r2SCAN gives CuNi4La (P-6m2) a volume magnetization μ0M of 0.14 T and a spin polarization P at the Fermi energy of -55 %.
r²SCAN+rVV10 predicts that the (0001) surface of Bi2In2Se5 (P-3m1) has a WF of 4.79 eV.
r²SCANh gives Cu2MgP2O8 (C2) a theoretical occupied-unoccupied gap of 2.742 eV and a maximum local spin moment of 0.782 Bohr magnetons.
r²SCAN+rVV10 predicts that MnNi2S6 (C2/m) has a Weiss temperature of -7.3 K.
EAM (force field) predicts that sigma-AlTa2 has a V/N of 18.1 Å³/atom.
LDA predicts that GaSiO3 (P-31m) (under +2.25% shear between [1-100] and [0001]) has a theoretical smallest direct gap of 3.781 eV.
r²SCAN+SOC predicts that CaCo6Ga6 (Immm) has a magnetocrystalline anisotropy coefficient of 1.21 MJ/m³, a magnetic anisotropy energy (MAE) of 0.23 meV per magnetic atom, a μ₀H_a of 4.9 T, a hardness parameter κ of 2.00, an upper bound on (BH)_max of 76 kJ/m³ and a net spin magnetization of 0.62 T.
r²SCAN with HSE06 band edges predicts that a Va(P) center in beta-RuP4 (P-1) (most favourable growth environment for this defect, position 2i, (x, y, z) = (0.27, 0.43, 0.45)) (remark: further charges may be stable) has a formation energy E_f of the defect with charge 0 for a Fermi level at the top of the valence band of 3.05 eV, a formation energy E_f of the defect with charge -1 for a Fermi level at the top of the valence band of 4.17 eV, a formation energy E_f of the defect with charge -2 for a Fermi level at the top of the valence band of 5.70 eV and a formation energy E_f of the defect with charge -3 for a Fermi level at the top of the valence band of 7.47 eV.
r²SCAN+rVV10 gives GaBP2 (Aem2) a V/N of 19.7 Å³/atom.
r2SCAN gives the (In(Zn) + Sn(Zn)) complex in wurtzite ZnO a lowest energy found relative to the nearest-neighbour configuration for defects 4.56 Å apart in charge state +3 of -0.28 eV.
r²SCAN with HSE06 band edges predicts that a film of largely disordered Al3Pt on a-HfO2 (remark: a learned potential made the glass; doubtful) has a p-type SBH of 4.391 eV.
r²SCAN+rVV10 predicts that TaTiScOx glass (Ta:Ti:Sc = 56:37:7) (remark: a learned potential made the glass) has a harmonic cV at 500 K of 0.448 J/(g K) and a harmonic cV at 600 K of 0.465 J/(g K).